At the PBEsol level, La2ScYO6 (P4/mmm, No. 123) shows a cell volume (10 atoms) of 143.3 Å³. According to r2SCAN, SrPb3 (R-3m, No. 166) has a conventional cell volume (hexagonal axes, 36 atoms) of 1148 Å³. According to PBEsol, ScB6As7 (R3, No. 146) has a unit cell volume (hexagonal axes) of 639.7 Å³ and a number of atoms in the cell of 42. At the MACE-MPA-0 (machine-learned potential) level, ordered Ga0.375Al0.625N (Cm, No. 8) shows a volume of the conventional unit cell of 353.9 Å³ and a number of atoms in the cell of 32. At the r2SCAN level, VBe (P4/mmm, No. 123) shows a unit cell volume (2 atoms) of 21.50 Å³. At the SevenNet-0 (machine-learned potential) level, ordered AlP0.5As0.25Sb0.25 (Pmm2, No. 25) shows a unit-cell volume (8 atoms) of 186.0 Å³. At the MACE-MPA-0 (machine-learned potential) level, BaPbHf2O6 (P4/mmm, No. 123) shows a unit-cell volume (Z = 1) of 146.3 Å³. According to PBEsol, In2Ga2Al2P3N3 (Pmm2) has a cell volume V (12 atoms) of 199.1 Å³ and a volume per atom of 16.59 Å³.